Computed values

[DFT-r2SCAN] monoclinic Mn-Pd-Zn compound Mn₂Pd₃Zn (space group P2/m, no. 10): maximum integrated spin magnetization within an atomic sphere = 4.11 μ_B
[r2SCAN+rVV10 with HSE06 band edges] monoclinic Rb₂YScTe₄ (rubidium yttrium scandium telluride) (space group P2/m, no. 10), neodymium atom occupying an yttrium lattice site (Nd_Y), in the growth that favours it most: formation energy ΔEf with the Fermi level at the center of the bandgap = 0.17 eV
[r2SCAN+rVV10] monoclinic C₁₂H₁₁N₃O₄ (space group P2₁, no. 4): average Bader charge of C = 0.29 e, average Bader charge of H = 0.22 e, average Bader charge of O = -0.89 e, average Bader charge of N = -0.80 e
[DFT-r2SCAN] LaNiAg (space group Cmcm): lightness (L*) = 78, colour parameter a* = -2, CIELAB yellow-blue coordinate b* = 2, CIE 1976 a,b chroma = 3
[DFT-r2SCAN] tetragonal Ba-Pt-Sn compound Ba₅Pt₂Sn (space group I4/mcm, no. 140): bulk modulus K = 28 GPa
[r2SCAN+rVV10 shifted to the HSE06 gap] monoclinic Cs₂In₂Bi₂O (cesium indium bismuth oxide) (space group C2/m, no. 12): n(589 nm) for E ⊥ bc = 2.97, refractive index for 589 nm light polarised parallel to the c-axis = 3.68, refractive index n along [010] at λ = 589 nm = 4.75
[DFT-PBEsol] tetragonal HfTi₅Nb₂N₈ (hafnium titanium niobium nitride) (space group I4/mmm, no. 139), vanadium atom occupying a titanium lattice site (site 1 of 2), 1 in 10: mean density of states in a window of roughly ±0.4 eV centred on EF = 0.459 states/eV per atom, degree of spin polarisation around EF = 0.73 %, total magnetization of the cell = 0.392 μ_B, largest on-site spin moment = 0.459 μ_B
[r2SCAN with HSE06 band edges] monoclinic lanthanum orthovanadate, chromium atom occupying a vanadium lattice site (Cr_V): number of singly occupied orbitals in the +1 charge state = 0.00, number of singly occupied orbitals in the 0 charge state = 1, number of singly occupied orbitals in the -1 charge state = 2
[DFT-r2SCAN] cubic NiZnGe (nickel zinc germanide) (space group F-43m, no. 216): ε′(633 nm) = -4.8, ε″(633 nm) = 8.4
[DFT-PBEsol] tetragonal BaAlGe₃ (barium aluminum germanide) (space group I4mm, no. 107): modulus of elasticity in shear = 26 GPa, modulus of elasticity in tension = 67 GPa
[r2SCAN+rVV10 with HSE06 band edges] rhombohedral CdInAsS (space group R3m, no. 160), cadmium-on-indium antisite (Cd_In), in the growth that favours it most: formation energy ΔEf with the Fermi level at the center of the bandgap = 0.59 eV
[r2SCAN, against HSE06's band edges] monoclinic Mg₅Zn₂O₇ (magnesium zinc oxide) (space group C2/m, no. 12), fluorine interstitial defect (Fᵢ): donor energy level below the bottom of the conduction band = 2.24 eV, energy of the defect's acceptor level (E_VBM = 0) = 2.37 eV, depth of the deepest CTL from the closest band edge = 2.24 eV
[DFT-PBEsol] orthorhombic Ga₃AlBP₅ (space group Imm2, no. 44): effective mass of electrons = 0.40 m_e
[DFT-HSE06] trigonal LaCrTiO₆ (lanthanum chromium titanium oxide) (space group P-31c, no. 163): calculated smallest direct gap = 2.00 eV
[DFT-r2SCAN] ScIn2F6 (space group P-1): width of the energy range where the principal components of Re ε differ in sign = 2.51 eV, mean imaginary dielectric constant ε₂ due to interband transitions at wavelengths of 800 to 2500 nm = 0.00
[HISS+SOC] CsRb4I5 (space group Immm), (100) surface, 7.8 Å film: calculated band gap = 4.17 eV